Computed values

Compound, Theory, Remark, Result
CuBSe₂(101)/tetragonal ZrO₂(100), r2SCAN+rVV10 with HSE06 band edges, -, VBO (CuBSe₂ − ZrO₂) 2.96 eV; CBO (CuBSe₂ − ZrO₂) -0.39 eV
Ba₃SiO₅(112)/PbS(110), r2SCAN+rVV10 with HSE06 band edges, -, VBO (Ba₃SiO₅ − PbS) -1.39 eV
P3121 Te(10-10) on Pm-3m ScF3(100), r2SCAN+rVV10 with HSE06 band edges, -, VBO (Te − ScF₃) 6.35 eV; CBO (Te − ScF₃) -2.03 eV
TlBiS₂(0001)/RbHoSe₂(0001), r2SCAN+rVV10 with HSE06 band edges, 4f levels left out, VBO (TlBiS₂ − RbHoSe₂) 0.85 eV